Calculated properties

non-crystalline Nb-Ge-Zr-O (cation ratio Nb:Ge:Zr = 72:14:14) by r2SCAN+rVV10 (remark: a learned potential made the glass) => minimum thermal conductivity κ_min at 300 K from the Cahill model 0.83 W/m-K, high-temperature amorphous limit of thermal conductivity (Cahill–Pohl) 0.91 W/m-K, speed of sound (longitudinal) 4.55 km s⁻¹, transverse sound velocity v_t 2.57 km s⁻¹
amorphous Si70N30 at 2.320 g/cm³ by r2SCAN+rVV10 (remark: a learned potential made the glass) => minimum thermal conductivity κ_min at 300 K from the Cahill model 1.2 W/m-K, high-temperature amorphous limit of thermal conductivity (Cahill–Pohl) 1.5 W/m-K, speed of sound (longitudinal) 7.99 km s⁻¹, transverse sound velocity v_t 4.83 km s⁻¹
non-crystalline Sn-Zn-Hf-Ge-O (cation ratio Sn:Zn:Hf:Ge = 68:14:12:6) by r2SCAN+rVV10 (remark: a learned potential made the glass) => minimum thermal conductivity κ_min at 300 K from the Cahill model 0.96 W/m-K, high-temperature amorphous limit of thermal conductivity (Cahill–Pohl) 1.1 W/m-K, speed of sound (longitudinal) 5.18 km s⁻¹, transverse sound velocity v_t 2.65 km s⁻¹
non-crystalline silicon-sulfur (24 at.% Si and 76 at.% S) by r2SCAN+rVV10 (remark: a learned potential made the glass; its conductivities tend to be high) => minimum thermal conductivity κ_min at 300 K from the Cahill model 0.34 W/m-K, high-temperature amorphous limit of thermal conductivity (Cahill–Pohl) 0.35 W/m-K, speed of sound (longitudinal) 2.71 km s⁻¹, transverse sound velocity v_t 1.49 km s⁻¹